Crystal, Space group, Method, Result
Sn3N4, R-3m, DFT-PBEsol, unit cell volume (hexagonal axes) 272.2 Å³; number of formula units Z 3
NaLiP₂Se₄, Cm, PET-OMat-S (machine-learned potential), unit cell volume (16 atoms) 369.9 Å³
AlZn, P6̄m2, DFT-PBEsol, unit cell volume 30.91 Å³; number of atoms in the cell 2
NiCuZn₂, P4/mmm, DFT-r2SCAN, volume of the conventional unit cell (Z = 1) 48.12 Å³
Mn5Sb2O12, R-3, DFT-r2SCAN, "cell volume V (hexagonal axes, 57 atoms) 626.4 Å³"
L10 titanium monoaluminide, -, SG4, unit cell volume 31.64 Å³; number of formula units Z 1
IrCo₃, P6̄m2, SevenNet-0 (machine-learned potential), volume of the unit cell 48.65 Å³; number of formula units Z 1
Li₂SbNbO₆, R3̄, r2SCAN+rVV10, unit cell volume (hexagonal axes) 315.3 Å³; number of atoms in the cell 30; volume per atom 10.51 Å³
Eu₂Y₄FeCu, Pmc2₁, PBE+U, volume of the conventional unit cell (Z = 2) 462.9 Å³; volume per atom 28.93 Å³
B2 FeCo, Pm3̄m, OFR2, unit cell volume (Z = 1) 22.26 Å³; volume per atom 11.13 Å³
Bi₃Pt₃O₁₁, Pn3̄, DFT-r2SCAN, cell volume 833.0 Å³; number of atoms in the cell 68
InScO2, Ima2, SevenNet-l3i5+D3(BJ) (machine-learned potential), volume of the unit cell 269.9 Å³; number of atoms in the cell 16
Cs2CuMgCl5, Cmc21, r2SCAN+rVV10, cell volume 1050 Å³; number of formula units Z 4; volume per atom 29.17 Å³
Ag₃Sn, P6₃/mmc, DFT-r2SCAN, unit cell volume 151.0 Å³; number of formula units Z 2; volume per atom 18.87 Å³
full-Heusler LiPd₂Ge, -, DFT-PBE, conventional cell volume 224.8 Å³; number of atoms in the cell 16
K₂FeGaO₄, Pc, r2SCAN+U, cell volume (Z = 2) 252.0 Å³